DFT results

In2Se3-oct/Cu<sub>2</sub>WS<sub>4</sub> bilayer by r2SCAN+rVV10 with HSE06 band edges => conduction-band edge of In<sub>2</sub>Se<sub>3</sub>-oct above that of Cu<sub>2</sub>WS<sub>4</sub> -1.483 eV
MoSeS on MoS2 by r2SCAN+rVV10 with HSE06 band edges => conduction-band edge of MoSeS above that of MoS<sub>2</sub> -0.198 eV
Mo<sub>0.75</sub>W<sub>0.25</sub>Se<sub>2</sub>/PtTeSe bilayer by r2SCAN+rVV10 with HSE06 band edges => conduction-band edge of Mo<sub>0.75</sub>W<sub>0.25</sub>Se<sub>2</sub> above that of PtTeSe 0.725 eV
WTeS/TeO<sub>2</sub> bilayer by r2SCAN+rVV10 with HSE06 band edges => conduction-band edge of WTeS above that of TeO<sub>2</sub> -1.41 eV